First-principles data

Q: What does MS2 give for BaMn2P2 (space group I4/mmm)?
A: The cell volume V is 206.4 Å³ and the number of atoms in the cell is 10.

Q: What does PBE0+SOC give for rhombohedral Pb<sub>2</sub>CdSnS<sub>4</sub> (space group R3m)?
A: The cell volume V (hexagonal axes) is 593.6 Å³ and the number of formula units Z is 3.

Task: estimate the HSE06 result for rhombohedral SrLa<sub>2</sub>SnO<sub>6</sub> (space group R3).
Answer: cell volume V (hexagonal axes) 472.0 Å³, number of formula units Z 3 and volume per atom 15.73 Å³

Q: What does MACE-MPA-0 (machine-learned potential) give for monoclinic ZnCdGa<sub>4</sub>O<sub>8</sub> (space group C2/m)?
A: The cell volume V is 316.5 Å³ and the number of formula units Z is 2.

Q: What does r2SCAN+U give for orthorhombic Sr<sub>2</sub>NiCoO<sub>5</sub> (space group Ima2)?
A: The cell volume V is 473.8 Å³ and the number of atoms in the cell is 36.

Q: What does PBEsol give for orthorhombic LaYAg<sub>2</sub> (space group Amm2)?
A: The cell volume V (8 atoms) is 204.2 Å³.

Q: What does MACE-MPA-0 (machine-learned potential) give for orthorhombic Pd<sub>6</sub>SeS (space group Amm2)?
A: The cell volume V is 264.0 Å³ and the number of formula units Z is 2.

Task: estimate the r2SCAN result for hexagonal LuScFe<sub>8</sub>B<sub>2</sub> (space group P6/mmm).
Answer: cell volume V 302.2 Å³ and number of atoms in the cell 24

Task: estimate the r2SCAN result for ZrNbMo2N4 (space group Pmm2).
Answer: cell volume V 84.77 Å³, number of formula units Z 1 and volume per atom 10.60 Å³

Q: What does r2SCAN give for Ca2OBrI (space group C2/m, monoclinic)?
A: The cell volume V is 566.4 Å³ and the number of formula units Z is 4.

Task: estimate the r2SCAN result for Pb4Zr3TiO12 (space group I4mm).
Answer: cell volume V (40 atoms) 568.4 Å³ and volume per atom 14.21 Å³

Q: What does PBEsol give for HgCd2Zn3Te6 (space group P3m1)?
A: The cell volume V is 372.2 Å³, the number of atoms in the cell is 12 and the volume per atom is 31.01 Å³.

Q: What does PBE give for Hf2Ge3SiN8 (space group Pm)?
A: The cell volume V (14 atoms) is 192.7 Å³.

Q: What does r2SCAN give for SrAl2PbO6 (space group P4/mmm)?
A: The cell volume V is 107.3 Å³ and the number of atoms in the cell is 10.

Task: estimate the PBE+U result for monoclinic PtCoIr<sub>2</sub>O<sub>6</sub> (space group P2/m).
Answer: cell volume V 115.1 Å³ and number of formula units Z 1

Task: estimate the PBEsol result for Ta<sub>2</sub>AlC MAX phase (space group P6<sub>3</sub>/mmc).
Answer: cell volume V (Z = 2) 112.9 Å³

Task: estimate the PBEsol result for cubic TiAg<sub>3</sub> (space group Pm-3m).
Answer: cell volume V 67.94 Å³ and number of formula units Z 1

Task: estimate the r2SCAN0 result for monoclinic BaAs<sub>2</sub>P (space group C2/m).
Answer: cell volume V 428.0 Å³ and number of formula units Z 4

Q: What does HSE06 give for Y3Ag2AuCu3In3 (space group Imm2)?
A: The cell volume V (24 atoms) is 476.7 Å³.

Task: estimate the r2SCAN result for rhombohedral Na<sub>3</sub>YH<sub>2</sub>O<sub>2</sub> (space group R-3m).
Answer: cell volume V (hexagonal axes, 24 atoms) 331.4 Å³

Task: estimate the MACE-MPA-0 (machine-learned potential) result for cubic Ba<sub>2</sub>SnTiO<sub>6</sub> (space group Fm-3m).
Answer: cell volume V 550.7 Å³, number of atoms in the cell 40 and volume per atom 13.77 Å³

Task: estimate the r2SCAN+rVV10 result for rhombohedral K<sub>3</sub>Y<sub>3</sub>PuSe<sub>8</sub> (space group R-3m).
Answer: cell volume V (hexagonal axes, 45 atoms) 1370 Å³

Task: estimate the r2SCAN+U result for monoclinic Cu<sub>5</sub>V<sub>2</sub>O<sub>10</sub> (space group P2<sub>1</sub>/c).
Answer: cell volume V 788.8 Å³, number of formula units Z 4 and volume per atom 11.60 Å³

Q: What does r2SCAN give for rhombohedral Ca<sub>2</sub>AgAl<sub>3</sub> (space group R-3m)?
A: The cell volume V (hexagonal axes, 18 atoms) is 379.4 Å³ and the volume per atom is 21.08 Å³.